Computed values

When MnSr2PoO6 [P2_1/c] is calculated with r2SCAN+U, the calculated density is 6.67 g/cm³ and the energy above the convex hull of competing phases is 34 meV per atom.

We ran DFT (r2SCAN) on ScMgP8 [P-1] and found that its calculated density is 2.68 g/cm³, its atomization energy per atom is 3.76 eV/atom and its density of states at the Fermi energy is 0.18 per eV per atom.

We ran DFT (PBE) on NiLa [Cmcm] and found that its calculated density is 7.11 g/cm³, its atomization energy per atom is 4.82 eV/atom and its density of states at the Fermi energy is 0.81 per eV per atom.

We ran DFT (r2SCAN) on Mg2TiS4 [Cmmm] and found that its calculated density is 2.75 g/cm³, its energy above the convex hull of competing phases is 28 meV per atom and its atomization energy per atom is 4.42 eV/atom.

We ran DFT (r2SCAN) on Ce2SbN [R-3m] and found that its calculated density is 7.32 g/cm³, its energy above the convex hull of competing phases is 294 meV per atom, its atomization energy per atom is 5.08 eV/atom and its density of states at the Fermi energy is 0.72 per eV per atom.

We ran r2SCAN+D4 on 1T-HfS2 [P-3m1] and found that its calculated density is 5.90 g/cm³ and its energy above the convex hull of competing phases is -90 meV per atom. In experiments on it, the density is 6.03 g/cm³.

When Ti2LaBa2O7 [I4/mmm] is calculated with DFT (r2SCAN), the calculated density is 6.17 g/cm³, the energy above the convex hull of competing phases is 11 meV per atom, the atomization energy per atom is 6.49 eV/atom and the density of states at the Fermi energy is 0.28 per eV per atom.

We ran DFT (r2SCAN) on LiRhIn [P63/mmc] and found that its calculated density is 8.30 g/cm³, its atomization energy per atom is 3.55 eV/atom and its density of states at the Fermi energy is 0.35 per eV per atom.

When OsCaBa2O6 [Fm-3m] is calculated with DFT (r2SCAN), the calculated density is 6.82 g/cm³, the energy above the convex hull of competing phases is -63 meV per atom and the atomization energy per atom is 5.67 eV/atom.

When U3P3S [Cc] is calculated with DFT (r2SCAN), the calculated density is 9.56 g/cm³, the energy above the convex hull of competing phases is 12 meV per atom, the atomization energy per atom is 5.61 eV/atom and the density of states at the Fermi energy is 0.36 per eV per atom.

When MgPtSe [F-43m] is calculated with DFT (r2SCAN), the calculated density is 8.59 g/cm³, the energy above the convex hull of competing phases is 388 meV per atom, the atomization energy per atom is 3.93 eV/atom and the density of states at the Fermi energy is 0.21 per eV per atom.

We ran DFT (r2SCAN) on InCo3C [Pm-3m] and found that its calculated density is 9.00 g/cm³, its energy above the convex hull of competing phases is 98 meV per atom, its atomization energy per atom is 4.74 eV/atom and its density of states at the Fermi energy is 0.36 per eV per atom.

We ran DFT (r2SCAN) on ScCN2Cl [Cmmm] and found that its calculated density is 2.39 g/cm³, its energy above the convex hull of competing phases is 42 meV per atom and its atomization energy per atom is 5.75 eV/atom.

We ran DFT (PBEsol) on NbTi2CN2 [I4mm] and found that its calculated density is 6.370 g/cm³, its mean nearest-neighbour (NN) spacing is 2.100 Å, its a-axis length is 3.037 Å, its unit cell dimension c is 12.93 Å and its ⟨dNN⟩ (Nb site, 6-fold coordination) is 2.158 Å.

We ran DFT (r2SCAN) on PbO [Ibam] and found that its calculated density is 8.95 g/cm³, its energy above the convex hull of competing phases is 14 meV per atom and its atomization energy per atom is 4.06 eV/atom. In experiments on PbO (phase not stated), the density is 9.53 g/cm³ and the cohesive energy is 3.428 eV per atom (298 K).

We ran DFT (r2SCAN) on CsLiCl2 [P4/nmm] and found that its calculated density is 3.07 g/cm³, its energy above the convex hull of competing phases is 7 meV per atom and its atomization energy per atom is 3.38 eV/atom.

We ran DFT (r2SCAN) on ScTlCs2F6 [R3] and found that its calculated density is 4.88 g/cm³, its energy above the convex hull of competing phases is 30 meV per atom and its atomization energy per atom is 4.59 eV/atom.

We ran DFT (r2SCAN) on olivine-type SnMg2S4 and found that its calculated density is 3.21 g/cm³, its energy above the convex hull of competing phases is 10 meV per atom and its atomization energy per atom is 3.80 eV/atom. In the lab, SnMg2S4 (Pnma) shows a density of 3.237 g/cm³ (orthorhombic, single crystal, calculated from X-ray cell).

When EuF2 [P4/nmm] is calculated with DFT (r2SCAN), the calculated density is 7.06 g/cm³, the energy above the convex hull of competing phases is 49 meV per atom and the atomization energy per atom is 5.35 eV/atom. As measured, EuF2 (cubic, Fm-3m) has a density of 6.5 g/cm³.

When Pb2K2O3 [I2_13] is calculated with DFT (r2SCAN), the calculated density is 5.95 g/cm³ and the atomization energy per atom is 3.69 eV/atom. When it is measured, the density is 5.98 g/cm³ (cubic).

When AlNaCs2F6 [Fm-3m] is calculated with DFT (r2SCAN), the calculated density is 4.49 g/cm³, the energy above the convex hull of competing phases is 16 meV per atom and the atomization energy per atom is 4.56 eV/atom.

When InMgHo [P-62m] is calculated with DFT (r2SCAN), the calculated density is 6.76 g/cm³, the energy above the convex hull of competing phases is -98 meV per atom and the density of states at the Fermi energy is 0.13 per eV per atom.

We ran DFT (r2SCAN) on Co3MnSc2 [R-3m] and found that its calculated density is 6.18 g/cm³, its atomization energy per atom is 4.52 eV/atom and its density of states at the Fermi energy is 0.68 per eV per atom.

When In2HoSmO6 [Amm2] is calculated with rev-vdW-DF2, the calculated density is 8.35 g/cm³.